DFT results

We ran r²SCAN with HSE06 band edges on an Al atom occupying a Mg lattice site (AlMg) in low-pressure Mg₃BN₃ (Wyckoff position 2b at (0, 0, 0.25), most favourable chemical potential limit for the defect) and found that its formation energy with Fermi level at valence band top (charge +1) is -1.81 eV, its formation energy with Fermi level at valence band top (charge 0) is 0.65 eV and its formation energy with Fermi level at valence band top (charge -1) is 3.78 eV.

We ran r²SCAN+rVV10 on Ca2PI (space group R-3m) (at 600 K) and found that its frequency below which heat is carried in 100 nm grains (50%) is 72 cm-1 and its frequency below which heat is carried in 100 nm grains (90%) is 241 cm-1.

We ran r²SCAN with HSE06 band edges on a Si atom occupying a vanadium lattice site (Si_V) in triclinic VAlO₄ (space group P-1) (lattice site 2i, frac. coords [0.2, 0.1, 0.84]) (remark: further charges may be stable) and found that its zero phonon line (electron capture at charge 0) is 2.85 eV, its relaxation energy (electron capture at charge 0) is 1.09 eV, its mean phonon energy (electron capture at charge 0) is 73 meV, its lower bound on the Huang Rhys factor (electron capture at charge 0) is 14.9, its classical barrier to nonradiative capture (electron capture at charge 0) is 0.71 eV and its emission peak if radiative (electron capture at charge 0) is 1.76 eV.

We ran DFT-r2SCAN on monoclinic MoTiSb₄ (space group Cm) and found that its interband ε2 (3 eV) is 23 and its interband ε2 (5 eV) is 13.

We ran PET-OMat-S (machine-learned potential) on trigonal CdAgLaSb₂ (space group P3m1) (remark: without LO-TO splitting) and found that its highest zone-center phonon is 133 cm-1.

We ran r²SCAN+rVV10 on rhombohedral Al₂O₃(11-23)/tetragonal Ba₄Sb₂O(001) and found that its work of separation is 1.32 J/m², its shortest distance across is 2.55 Å and its interface dipole is 0.36 eV.

We ran OFR2 on monoclinic CrAs₂ (space group C2/m) and found that its density of states within about 0.2 eV of the Fermi level is 0.438 states/eV per atom.

We ran DFT-r2SCAN on orthorhombic InSbSe₃ (space group Cmc2₁) (remark: signs depend on the cell's orientation) and found that its second-harmonic coefficient (d33) is 90.7 pm/V, its second-harmonic coefficient (d31) is -87.9 pm/V and its second-harmonic coefficient (d32) is 10.0 pm/V.

We ran PBEsol+DMFT at 600 K with a fixed double counting on orthorhombic Ti₅ON₄ (space group Immm) and found that its magnetic ions' share of the states at the poorer edge of the gap by DMFT, taken as 0 if there is no gap or a wide band sets it is 0.00 %.

We ran DFT-r2SCAN on the 99Ru Mössbauer spectrum of orthorhombic Al₁₀Ru₂U (space group Cmcm) and found that its isomer shift against Ru metal (Ru) is -0.31 mm/s, its quadrupole coupling (Ru) is 0.22 mm/s, its field gradient Vzz (Ru) is 2.80 ×10²¹ V/m² and its field gradient's asymmetry (Ru) is 0.20.

We ran SCAN on cubic ZnAg₂Hf (space group Fm-3m) and found that its volume is 17.0 Å³/atom.

When tetragonal Ir₂TaZrCa (space group I-4m2) is calculated with DFT-r2SCAN, the interband ε2 (0.5 eV) is 47, the interband ε2 (0.75 eV) is 35, the interband ε2 (1 eV) is 30, the interband ε2 (1.25 eV) is 15, the interband ε2 (1.5 eV) is 13 and the interband ε2 (2 eV) is 12.